As measured, Pb2MgWO6 (C2221) has a density of 9190 kg/m³. Within r2SCAN meta-GGA, lead magnesium tungstate (space group R3) is found to have a density of 9.33 g/cm³, an energy above competing phases of 6 meV/atom and a cohesive energy of 5.33 eV/atom.
Within DFT (PBE), Co2BeAl2 (space group I4/mmm) is found to have a density of 5.31 g/cm³, an energy above competing phases of 181 meV/atom, a cohesive energy of 4.46 eV/atom and a states at Fermi level of 0.46 per eV per atom.
CsCuCdTe2 (space group I-4m2) was studied in r²SCAN+rVV10, where its density equals 5.97 g/cm³, its energy above competing phases equals 48 meV/atom and its cohesive energy equals 2.90 eV/atom.
Within r2SCAN meta-GGA, erbium oxyselenide (space group P-3m1) is found to have a density of 8.88 g/cm³ and an energy above competing phases of -85 meV/atom.